First-principles data

At the r²SCAN level, RbLiSiO3 [Cc] shows a maximum thickness-extensional electromechanical coupling k_t² of 0.9 %, a maximum longitudinal piezoelectric strain coefficient of 13.1 pC/N, a highest longitudinal piezoelectric stress constant of 0.24 C/m2, a largest transverse piezoelectric stress coefficient e31,f of a film clamped in plane of 0.65 C/m2, a highest longitudinal piezoelectric g constant of 197.4 mV m/N and a maximum energy harvesting figure of merit e31,f²/ε of 7.3 GPa. At the r²SCAN level, Mg3Ca3Te2O12 [#146] shows a maximum thickness-extensional electromechanical coupling k_t² of 15.1 %, a maximum longitudinal piezoelectric strain coefficient of 13.2 pC/N, a highest longitudinal piezoelectric stress constant of 2.03 C/m2, a largest transverse piezoelectric stress coefficient e31,f of a film clamped in plane of 0.59 C/m2, a highest longitudinal piezoelectric g constant of 82.8 mV m/N and a maximum energy harvesting figure of merit e31,f²/ε of 2.2 GPa. At the r²SCAN+rVV10 level, Zn2NaCl5 [#4] shows a maximum thickness-extensional electromechanical coupling k_t² of 19.9 %, a highest longitudinal piezoelectric stress constant of 0.53 C/m2, a largest transverse piezoelectric stress coefficient e31,f of a film clamped in plane of 0.45 C/m2, a maximum energy harvesting figure of merit e31,f²/ε of 3.5 GPa, a dh of 7.7 pC/N and a maximum thickness-shear electromechanical coupling coefficient k² of 25.1 %. According to r²SCAN+rVV10, hexagonal BaBr2 has a maximum thickness-extensional electromechanical coupling k_t² of 3.7 %, a maximum longitudinal piezoelectric strain coefficient of 15.8 pC/N, a highest longitudinal piezoelectric stress constant of 0.41 C/m2, a highest longitudinal piezoelectric g constant of 165.8 mV m/N, a dh of 0.0 pC/N and a maximum shear-mode piezoelectric charge coefficient of 31.7 pC/N.